Simulation summary

We ran r2SCAN on Mg15SnB144N16 in No. 160 (gap: HSE06, wavelength: 589, thickness: 500) and found that its calculated Kane energy at the minimum direct band gap is 0.00 eV.